VMoB$_2$ [Cm] by PET-OMat-S (machine-learned potential) → unit cell volume 312.6 Å³, number of atoms in the cell 32, volume per atom 9.768 Å³
B2 TiPd by DFT-PBE → unit cell volume (2 atoms) 31.98 Å³, volume per atom 15.99 Å³
PdIn$_2$S$_4$ [I4/m] by DFT (r2SCAN) → unit cell volume (Z = 2) 330.4 Å³
WN (tungsten mononitride) [Pm$\bar{3}$m] by DFT (r2SCAN) → unit cell volume (Z = 3) 68.94 Å³, volume per atom 11.49 Å³
Zr$_3$Al$_3$Si$_2$C$_4$ [P$\bar{3}$m1] by r2SCAN+SOC → unit cell volume (Z = 1) 164.1 Å³, volume per atom 13.67 Å³
NbN (niobium nitride) [P$\bar{6}$2m] by DFT (r2SCAN) → unit cell volume (Z = 3) 68.77 Å³
HfGa2-type TiAl$_2$ by DFT (r2SCAN) → unit cell volume (24 atoms) 377.0 Å³, volume per atom 15.71 Å³
BaIr$_2$P$_4$ [I4/mmm] by DFT (r2SCAN) → unit cell volume 265.6 Å³, number of atoms in the cell 14
TiNb$_2$Ga$_3$ [P2/m] by DFT (r2SCAN) → unit cell volume (Z = 1) 96.00 Å³
TaCoNiAl$_5$ [Pmm2] by SOGGA11 → unit cell volume 116.7 Å³, number of atoms in the cell 8
YCuAs [P6$_3$/mmc] by optB88-vdW → unit cell volume (Z = 2) 116.1 Å³
SiGe [P3m1] by hybrid DFT (HSE06) → unit cell volume 213.8 Å³, number of formula units Z 5
Mo$_3$Fe$_2$GeN [Fd$\bar{3}$m] by DFT (LDA) → unit cell volume (112 atoms) 1313 Å³, volume per atom 11.72 Å³
LaSb$_2$ (lanthanum diantimonide) [I4/mmm] by r2SCAN+rVV10 → unit cell volume (Z = 2) 203.3 Å³, volume per atom 33.89 Å³
Cd4ZnBe3S8 [Pc] by r2SCAN+rVV10 → unit cell volume 627.8 Å³, number of formula units Z 2
ThCu$_4$Au [F$\bar{4}$3m] by DFT (r2SCAN) → unit cell volume (24 atoms) 375.6 Å³
PtNiSi$_2$ [Pmn2$_1$] by PET-OMat-S (machine-learned potential) → unit cell volume 110.6 Å³, number of atoms in the cell 8
PbCl2 [P-3m1] by rev-vdW-DF2 → unit cell volume (3 atoms) 92.27 Å³
B$_2$AsP [P$\bar{4}$m2] by DFT (r2SCAN) → unit cell volume 50.56 Å³, number of formula units Z 1
Zr$_3$NiRh$_2$Ga$_3$ [P$\bar{6}$2m] by DFT (r2SCAN) → unit cell volume (9 atoms) 148.2 Å³
TiIrNiAl [P4mm] by DFT-PBEsol → unit cell volume 53.13 Å³, number of formula units Z 1
Sr4In2Cu6Sn3Ge5 [Fmm2] by hybrid DFT (HSE06) → unit cell volume 1711 Å³, number of formula units Z 4
Sn2F3Br [Cmcm] by r2SCAN+SOC → unit cell volume (Z = 4) 518.1 Å³
K$_2$TlInSe$_4$ [I$\bar{4}$] by r2SCAN+rVV10 → unit cell volume 513.1 Å³, number of atoms in the cell 16